First-principles data

Ca3SnSe4 [Pm-3m] was studied in a search for surface states (r2SCAN+rVV10), where its calculated surface E<sub>g</sub> with a semi-local functional equals 0.21 eV.